Simulation summary

RuYLiH6 (space group F-43m); r²SCAN; highest NQR line (H): 0.053 MHz